r²SCAN gives monoclinic AsPO₅ in #15 a dE_g/dP of 78.7 meV/GPa, a theoretical band gap volume deformation potential of -10.2 eV, a theoretical aV (lowest direct gap) of -10.2 eV and a bulk modulus of elasticity of 129 GPa.

r²SCAN gives BaMg2Hf2O7 in I4/mmm a dE_g/dP of 12.2 meV/GPa, a theoretical band gap volume deformation potential of -1.96 eV, a theoretical aV (lowest direct gap) of -0.77 eV and a bulk modulus of elasticity of 160 GPa.

r2SCAN+U predicts that orthorhombic rubidium manganate in #62 has a dE_g/dP of -20.2 meV/GPa, a theoretical band gap volume deformation potential of 0.57 eV, a theoretical aV (lowest direct gap) of 0.57 eV, a log-log slope of magnetic moment versus volume of 0.10 and a bulk modulus of elasticity of 28.1 GPa.

r2SCAN+U predicts that Sr2TiMoO6 in C2/m has a dE_g/dP of -9.3 meV/GPa, a theoretical band gap volume deformation potential of 1.69 eV, a theoretical aV (lowest direct gap) of -0.61 eV, a log-log slope of magnetic moment versus volume of 0.30 and a bulk modulus of elasticity of 181 GPa.

r2SCAN+rVV10 predicts that tetragonal Ag₃PSe₄ in #121 has a dE_g/dP of 36.4 meV/GPa, a theoretical band gap volume deformation potential of -2.02 eV, a theoretical aV (lowest direct gap) of -1.58 eV and a bulk modulus of elasticity of 55.4 GPa.

r²SCAN predicts that monazite-type lanthanum arsenate has a dE_g/dP of 37.7 meV/GPa, a theoretical band gap volume deformation potential of -3.98 eV, a theoretical aV (lowest direct gap) of -4.89 eV and a bulk modulus of elasticity of 106 GPa.

r²SCAN predicts that hexagonal elpasolite Cs₂NaAlF₆ in #166 has a dE_g/dP of 179 meV/GPa, a theoretical band gap volume deformation potential of -7.42 eV, a theoretical aV (lowest direct gap) of -7.79 eV and a bulk modulus of elasticity of 41.4 GPa.

r²SCAN predicts that orthorhombic Ba₂Sr₂La₂Cu₆O₁₃ in #42 has a dE_g/dP of 8.0 meV/GPa, a theoretical band gap volume deformation potential of -0.86 eV, a log-log slope of magnetic moment versus volume of 1.66 and a bulk modulus of elasticity of 108 GPa.

r2SCAN+rVV10 gives monoclinic RbBiCl₄ in #15 a dE_g/dP of -281 meV/GPa, a theoretical band gap volume deformation potential of 2.92 eV, a theoretical aV (lowest direct gap) of 2.89 eV and a bulk modulus of elasticity of 10.4 GPa.

r2SCAN+U predicts that BaSm2NiO5 in Immm (remark: 4f levels left out; 4f moments left out) has a dE_g/dP of -31.7 meV/GPa, a theoretical band gap volume deformation potential of 4.36 eV, a theoretical aV (lowest direct gap) of 4.33 eV, a log-log slope of magnetic moment versus volume of 0.04 and a bulk modulus of elasticity of 138 GPa.

r2SCAN+rVV10 gives rhombohedral magnesium telluride in #166 a dE_g/dP of -296 meV/GPa, a theoretical band gap volume deformation potential of 4.82 eV, a theoretical aV (lowest direct gap) of 1.78 eV and a bulk modulus of elasticity of 16.3 GPa.

r2SCAN+U gives monoclinic Ca₂FeNb₂O₈ in #15 a dE_g/dP of -50.3 meV/GPa, a theoretical band gap volume deformation potential of 5.17 eV, a theoretical aV (lowest direct gap) of 5.25 eV, a log-log slope of magnetic moment versus volume of -0.02 and a bulk modulus of elasticity of 103 GPa.

r²SCAN predicts that cubic double perovskite Sr₂ScTaO₆ has a dE_g/dP of 12.5 meV/GPa, a theoretical band gap volume deformation potential of -2.11 eV, a theoretical aV (lowest direct gap) of -2.11 eV and a bulk modulus of elasticity of 169 GPa.

r²SCAN gives orthorhombic CdZnO₂ in #36 a dE_g/dP of 9.9 meV/GPa, a theoretical band gap volume deformation potential of -1.31 eV, a theoretical aV (lowest direct gap) of -1.51 eV and a bulk modulus of elasticity of 133 GPa.

r2SCAN+rVV10 gives hexagonal actinium bromide in #176 a dE_g/dP of -33.0 meV/GPa, a theoretical band gap volume deformation potential of 0.95 eV, a theoretical aV (lowest direct gap) of 0.95 eV and a bulk modulus of elasticity of 28.6 GPa.

r2SCAN+rVV10 gives Li2In2Te3Se in C2 a dE_g/dP of 67.7 meV/GPa, a theoretical band gap volume deformation potential of -2.00 eV, a theoretical aV (lowest direct gap) of -2.00 eV and a bulk modulus of elasticity of 29.5 GPa.

r²SCAN gives rhombohedral Cu₃ScSe₃ in #148 a dE_g/dP of -11.0 meV/GPa, a theoretical band gap volume deformation potential of 0.78 eV, a theoretical aV (lowest direct gap) of -0.20 eV and a bulk modulus of elasticity of 70.8 GPa.

r2SCAN+rVV10 gives C9H13ClN2O2 in P-1 a dE_g/dP of -50.3 meV/GPa, a theoretical band gap volume deformation potential of 0.57 eV, a theoretical aV (lowest direct gap) of 0.59 eV and a bulk modulus of elasticity of 11.4 GPa.

r²SCAN predicts that cubic titanium orthosilicate in #216 has a dE_g/dP of 51.3 meV/GPa, a theoretical band gap volume deformation potential of -6.24 eV, a theoretical aV (lowest direct gap) of -6.65 eV and a bulk modulus of elasticity of 122 GPa.

r²SCAN predicts that triclinic Nb₂Te₄O₁₃ in #2 has a dE_g/dP of -53.7 meV/GPa, a theoretical band gap volume deformation potential of 2.32 eV, a theoretical aV (lowest direct gap) of 2.17 eV and a bulk modulus of elasticity of 43.1 GPa.

r2SCAN+U gives orthorhombic iron(III) niobate in #30 a dE_g/dP of 3.9 meV/GPa, a theoretical band gap volume deformation potential of -0.74 eV, a theoretical aV (lowest direct gap) of -1.11 eV, a log-log slope of magnetic moment versus volume of 0.07 and a bulk modulus of elasticity of 190 GPa.

r²SCAN gives rhombohedral Ag₂Hf₃OF₁₂ in #166 a dE_g/dP of -51.4 meV/GPa, a theoretical band gap volume deformation potential of 3.89 eV, a theoretical aV (lowest direct gap) of 3.70 eV and a bulk modulus of elasticity of 75.6 GPa.

r²SCAN gives orthorhombic MgSn₂O₃ in #62 a dE_g/dP of -49.3 meV/GPa, a theoretical band gap volume deformation potential of 2.32 eV, a theoretical aV (lowest direct gap) of 3.39 eV and a bulk modulus of elasticity of 46.9 GPa.

r2SCAN+U gives monoclinic BaMo₂O₂(P₂O₇)₂ in #14 a dE_g/dP of 16.2 meV/GPa, a theoretical band gap volume deformation potential of -1.00 eV, a theoretical aV (lowest direct gap) of -0.95 eV, a log-log slope of magnetic moment versus volume of 0.10 and a bulk modulus of elasticity of 61.5 GPa.

r2SCAN+U predicts that MgTiMo(PO4)3 in R3c has a dE_g/dP of -1.5 meV/GPa, a theoretical band gap volume deformation potential of 0.19 eV, a theoretical aV (lowest direct gap) of 0.19 eV, a log-log slope of magnetic moment versus volume of 0.04 and a bulk modulus of elasticity of 128 GPa.

r²SCAN gives BiGaO3 in Cm a dE_g/dP of -33.6 meV/GPa, a theoretical band gap volume deformation potential of 2.79 eV, a theoretical aV (lowest direct gap) of 2.60 eV and a bulk modulus of elasticity of 82.9 GPa.

r2SCAN+rVV10 predicts that PH4I in P4/nmm has a dE_g/dP of 52.1 meV/GPa, a theoretical band gap volume deformation potential of -0.88 eV, a theoretical aV (lowest direct gap) of -1.33 eV and a bulk modulus of elasticity of 16.9 GPa.

r2SCAN+rVV10 predicts that orthorhombic Ag₂S₃ in #43 has a dE_g/dP of -166 meV/GPa, a theoretical band gap volume deformation potential of 3.89 eV, a theoretical aV (lowest direct gap) of 3.61 eV and a bulk modulus of elasticity of 23.4 GPa.

r2SCAN+rVV10 gives RhPCl2 in P3m1 a dE_g/dP of -26.8 meV/GPa, a theoretical band gap volume deformation potential of 0.98 eV, a theoretical aV (lowest direct gap) of 0.73 eV and a bulk modulus of elasticity of 36.7 GPa.

r²SCAN predicts that rhombohedral Ba₇Ti₂Ta₄O₂₁ in #166 has a dE_g/dP of -26.5 meV/GPa, a theoretical band gap volume deformation potential of 3.40 eV and a bulk modulus of elasticity of 128 GPa.

r²SCAN gives cubic Sr₂P₇Br in #198 a dE_g/dP of -24.5 meV/GPa, a theoretical band gap volume deformation potential of 0.81 eV, a theoretical aV (lowest direct gap) of 0.87 eV and a bulk modulus of elasticity of 32.9 GPa.

r²SCAN gives monoclinic Y₄N₂SeS₂ in #12 a dE_g/dP of -44.9 meV/GPa, a theoretical band gap volume deformation potential of 3.54 eV, a theoretical aV (lowest direct gap) of 3.89 eV and a bulk modulus of elasticity of 78.9 GPa.